When the (112) surface of NbW9 (space group P4/mmm) is calculated with r2SCAN meta-GGA, the surface energy is 3.74 J/m^2.
We ran r2SCAN meta-GGA on FeCo5 (space group P-3m1) and found that its net magnetic moment μ is 2.06 μB per atom.